Computed values

tetragonal Cr2B, Cr 2p level, reference: chromium, in space group 229
functional: DFT (r2SCAN)
binding energy from the Fermi level: 574.11 eV
binding energy shift: -0.15 eV
initial state part of the shift: -0.11 eV
screening part of the shift: -0.04 eV

ScCu2Si2 (I4/mmm), Si 2p3/2 core level
functional: hybrid DFT (HSE06)
binding energy from the Fermi level: 99.02 eV

1T-PtSe2 (P-3m1), Se 3d core level, reference: 2H-NbSe2, in space group 194
functional: DFT (r2SCAN)
binding energy from the Fermi level: 54.34 eV
binding energy shift: 1.24 eV
initial state part of the shift: 1.41 eV
screening part of the shift: -0.17 eV

Al20Ti2Y (Fd-3m), Al 2p level, reference: aluminium, in space group 225
functional: DFT (r2SCAN)
binding energy from the Fermi level: 72.54 eV
binding energy shift: -0.16 eV
initial state part of the shift: -0.18 eV
screening part of the shift: 0.02 eV

Ti8ON7 (Fm-3m), Ti 2p level, reference: titanium, in space group 194
functional: DFT (r2SCAN)
binding energy from the Fermi level: 454.75 eV
binding energy shift: 0.95 eV
initial state part of the shift: 1.03 eV
screening part of the shift: -0.08 eV

γ′-AlNi3, Al 2p level, reference: aluminium, in space group 225
functional: DFT (r2SCAN)
binding energy from the Fermi level: 71.94 eV
binding energy shift: -0.76 eV
initial state part of the shift: -1.22 eV
screening part of the shift: 0.46 eV

Y3MgO (Pm-3m), Mg 2p core level, reference: magnesium, in space group 194
functional: DFT (r2SCAN)
binding energy from the Fermi level: 48.31 eV
binding energy shift: -1.19 eV
initial state part of the shift: -1.49 eV
screening part of the shift: 0.29 eV